First-principles data

According to vdW-DF2, Sc5Ir4Ga (P4/mmm, #123) has a cell volume per atom of 18 Å³/atom.
According to r2SCAN meta-GGA, Zr2TiN3 (I4/mmm, #139) has an absorptive part of the interband relative permittivity at 3 eV of 1.7 and an absorptive part of the interband relative permittivity at 5 eV of 5.2.